Computed values

At the r2SCAN+rVV10 level, Ba2PI (R-3m) shows a total magnetic moment per formula unit of 0.00 μB.